Computed values

| Crystal | Symmetry | Functional | Energy of the trivalent state relative to the divalent state [eV per ion] | Divalent-to-trivalent volume collapse [%] |
|---|---|---|---|---|
| EuBeSbH | P4/nmm | r²SCAN+U | 1.64 | 7.3 |